| Crystal | Space group | Theory | Result |
|---|---|---|---|
| AgMnIn₄S₈ | R3m | r2SCAN | field gradient Vzz (Ag) 1.02 ×10²¹ V/m²; field gradient's asymmetry (Ag) 0.00; field gradient Vzz (Mn) 0.32 ×10²¹ V/m²; field gradient's asymmetry (Mn) 0.00; quadrupole coupling size (Mn) 2.59 MHz; highest NQR line (Mn) 0.776 MHz |
| RbLi2AsSe4 | I-42m | r²SCAN+rVV10 | field gradient Vzz (Rb) 0.121 ×10²¹ V/m²; field gradient's asymmetry (Rb) 0.00; quadrupole coupling size (Rb) 0.391 MHz; highest NQR line (Rb) 0.196 MHz; field gradient Vzz (Li) 0.132 ×10²¹ V/m²; field gradient's asymmetry (Li) 0.00 |
| YbCuGa₃ | C2/m | r2SCAN | field gradient Vzz (Cu) -0.84 ×10²¹ V/m²; field gradient's asymmetry (Cu) 0.01; quadrupole coupling size (Cu) 4.45 MHz; highest NQR line (Cu) 2.23 MHz |
| SrZn₂AlGe | I4mm | r2SCAN | field gradient Vzz (Ge) 0.61 ×10²¹ V/m²; field gradient's asymmetry (Ge) 0.00; quadrupole coupling size (Ge) 2.88 MHz; highest NQR line (Ge) 0.480 MHz |
| TaV₂Fe₃ | P4/mmm | r2SCAN | field gradient Vzz (Ta) 1.91 ×10²¹ V/m²; field gradient's asymmetry (Ta) 0.00; quadrupole coupling size (Ta) 146 MHz; highest NQR line (Ta) 31.4 MHz; field gradient Vzz (V) 0.05 ×10²¹ V/m²; field gradient's asymmetry (V) 0.00 |
| Y₂Pd₄AlSn | P3̄m1 | r2SCAN | field gradient Vzz (Y) -4.37 ×10²¹ V/m²; field gradient's asymmetry (Y) 0.00; field gradient Vzz (Al) 3.60 ×10²¹ V/m²; field gradient's asymmetry (Al) 0.00; quadrupole coupling size (Al) 12.8 MHz; highest NQR line (Al) 3.83 MHz |
| K₅TlBr₆ | C2/m | r²SCAN+rVV10 | field gradient Vzz (Tl) 0.106 ×10²¹ V/m²; field gradient's asymmetry (Tl) 0.47 |
| SrAl2O4 | P6122 | r2SCAN | field gradient Vzz (Sr) -9.47 ×10²¹ V/m²; field gradient's asymmetry (Sr) 0.16; quadrupole coupling size (Sr) 69.8 MHz; highest NQR line (Sr) 11.6 MHz; field gradient Vzz (Al) 0.75 ×10²¹ V/m²; field gradient's asymmetry (Al) 0.31 |
| CaY₂MgO | P4/mmm | r2SCAN | field gradient Vzz (Mg) -0.24 ×10²¹ V/m²; field gradient's asymmetry (Mg) 0.00; quadrupole coupling size (Mg) 1.17 MHz; highest NQR line (Mg) 0.352 MHz; field gradient Vzz (O) -0.21 ×10²¹ V/m²; field gradient's asymmetry (O) 0.00 |
| K₃CaCe₂S₆ | C2/m | r²SCAN+rVV10 | field gradient Vzz (Ca) 1.04 ×10²¹ V/m²; field gradient's asymmetry (Ca) 0.06; quadrupole coupling size (Ca) 1.03 MHz; highest NQR line (Ca) 0.220 MHz |
| TaCu₂Au₃ | P4/mmm | r2SCAN | field gradient Vzz (Ta) 13.2 ×10²¹ V/m²; field gradient's asymmetry (Ta) 0.00; quadrupole coupling size (Ta) 1015 MHz; highest NQR line (Ta) 217 MHz; field gradient Vzz (Cu) 0.47 ×10²¹ V/m²; field gradient's asymmetry (Cu) 0.00 |
| Mn₃Cr₂Sn(PO₄)₆ | P1 | r²SCAN+U | field gradient Vzz (Sn) 3.66 ×10²¹ V/m²; field gradient's asymmetry (Sn) 0.29 |
| Li₄PN₃ | Cc | r2SCAN | field gradient Vzz (P) 10.5 ×10²¹ V/m²; field gradient's asymmetry (P) 0.15 |
| CmFePO | P4/nmm | r2SCAN | field gradient Vzz (Fe) 2.51 ×10²¹ V/m²; field gradient Vzz (P) -0.77 ×10²¹ V/m²; field gradient Vzz (O) 1.19 ×10²¹ V/m²; field gradient's asymmetry (O) 0.60 |
| Ba₃SnO₄ | Pmn2₁ | r2SCAN | field gradient Vzz (Sn) -30.0 ×10²¹ V/m²; field gradient's asymmetry (Sn) 0.96 |
| Cs₃CoBr₅ | I4/mcm | r²SCAN+U+rVV10 | field gradient Vzz (Co) -0.50 ×10²¹ V/m²; field gradient's asymmetry (Co) 0.00; quadrupole coupling size (Co) 5.03 MHz; highest NQR line (Co) 1.08 MHz |
| CsTlZn₂Cl₆ | C2/c | r²SCAN+rVV10 | field gradient Vzz (Zn) 4.47 ×10²¹ V/m²; field gradient's asymmetry (Zn) 0.71; quadrupole coupling size (Zn) 13.2 MHz; highest NQR line (Zn) 3.66 MHz |
| LiThPdGe₂ | I4̄m2 | r2SCAN | field gradient Vzz (Li) -0.04 ×10²¹ V/m²; field gradient's asymmetry (Li) 0.00; quadrupole coupling size (Li) 0.040 MHz; highest NQR line (Li) 0.020 MHz; field gradient Vzz (Th) 10.7 ×10²¹ V/m²; field gradient's asymmetry (Th) 0.00 |
| Nb₆C₅O | C2/m | r2SCAN | field gradient Vzz (O) -0.90 ×10²¹ V/m²; field gradient's asymmetry (O) 0.81; quadrupole coupling size (O) 0.556 MHz; highest NQR line (O) 0.152 MHz |
| Mn₂NbSe₆ | C2/m | r²SCAN+rVV10 | field gradient Vzz (Mn) 1.38 ×10²¹ V/m²; field gradient's asymmetry (Mn) 0.09; quadrupole coupling size (Mn) 11.0 MHz; highest NQR line (Mn) 3.29 MHz; field gradient Vzz (Nb) 6.10 ×10²¹ V/m²; field gradient's asymmetry (Nb) 0.78 |
| Y₂TaRu₅B₂ | P4/mbm | r2SCAN | field gradient Vzz (B) 0.09 ×10²¹ V/m²; field gradient's asymmetry (B) 0.56; quadrupole coupling size (B) 0.089 MHz; highest NQR line (B) 0.047 MHz |
| CsOsIrP₂ | I4̄m2 | r2SCAN | field gradient Vzz (Cs) -9.66 ×10²¹ V/m²; field gradient's asymmetry (Cs) 0.00; quadrupole coupling size (Cs) 0.801 MHz; highest NQR line (Cs) 0.172 MHz; field gradient Vzz (P) -4.18 ×10²¹ V/m²; field gradient's asymmetry (P) 0.76 |
| AuGe | P6₃/mmc | r2SCAN | field gradient Vzz (Ge) -0.71 ×10²¹ V/m²; field gradient's asymmetry (Ge) 0.00; quadrupole coupling size (Ge) 3.38 MHz; highest NQR line (Ge) 0.564 MHz |
| YNi₄Pd | F4̄3m | r2SCAN | field gradient Vzz (Y) 0.00 ×10²¹ V/m²; field gradient Vzz (Ni) 0.86 ×10²¹ V/m²; field gradient's asymmetry (Ni) 0.00; quadrupole coupling size (Ni) 3.39 MHz; highest NQR line (Ni) 1.69 MHz; field gradient Vzz (Pd) 0.00 ×10²¹ V/m² |
| Ca₂AgAu₆ | P3̄m1 | r2SCAN | field gradient Vzz (Ca) 0.73 ×10²¹ V/m²; field gradient's asymmetry (Ca) 0.00; quadrupole coupling size (Ca) 0.724 MHz; highest NQR line (Ca) 0.155 MHz; field gradient Vzz (Ag) -9.07 ×10²¹ V/m²; field gradient's asymmetry (Ag) 0.00 |
| BiIn₂MoO₈ | Cmmm | r2SCAN | field gradient Vzz (Bi) -40.5 ×10²¹ V/m²; field gradient's asymmetry (Bi) 0.45; quadrupole coupling size (Bi) 414 MHz; highest NQR line (Bi) 67.8 MHz; field gradient Vzz (In) -7.11 ×10²¹ V/m²; field gradient's asymmetry (In) 0.42 |
| Cs₃PuSb₂Te₆ | C2/m | r²SCAN+rVV10 | field gradient Vzz (Sb) -2.01 ×10²¹ V/m²; field gradient's asymmetry (Sb) 0.17; quadrupole coupling size (Sb) 26.3 MHz; highest NQR line (Sb) 7.85 MHz |
| Sr₆Bi₂P | P2₁/c | r²SCAN+rVV10 | field gradient Vzz (Bi) -18.8 ×10²¹ V/m²; field gradient's asymmetry (Bi) 0.75; quadrupole coupling size (Bi) 192 MHz; highest NQR line (Bi) 30.5 MHz; field gradient Vzz (P) -2.02 ×10²¹ V/m²; field gradient's asymmetry (P) 0.73 |
| Sr2Cu(OH)6 | P21/c | r²SCAN+U | field gradient Vzz (Sr) -3.48 ×10²¹ V/m²; field gradient's asymmetry (Sr) 0.73; quadrupole coupling size (Sr) 25.6 MHz; highest NQR line (Sr) 4.08 MHz; field gradient Vzz (Cu) -12.7 ×10²¹ V/m²; field gradient's asymmetry (Cu) 0.06 |
| NaTlS2O7 | P-1 | r2SCAN | field gradient Vzz (Na) -1.10 ×10²¹ V/m²; field gradient's asymmetry (Na) 0.88; quadrupole coupling size (Na) 2.77 MHz; highest NQR line (Na) 1.55 MHz; field gradient Vzz (Tl) -5.38 ×10²¹ V/m²; field gradient's asymmetry (Tl) 0.25 |
| UIBrF | R3m | r²SCAN+rVV10 | field gradient Vzz (I) 6.79 ×10²¹ V/m²; field gradient's asymmetry (I) 0.12; quadrupole coupling size (I) 113 MHz; highest NQR line (I) 33.8 MHz; field gradient Vzz (Br) 2.26 ×10²¹ V/m²; field gradient's asymmetry (Br) 0.23 |
| HfFeCo₂B | P4/mmm | r2SCAN | field gradient Vzz (Co) 2.04 ×10²¹ V/m²; field gradient's asymmetry (Co) 0.88; quadrupole coupling size (Co) 20.7 MHz; highest NQR line (Co) 4.06 MHz; field gradient Vzz (B) -0.02 ×10²¹ V/m² |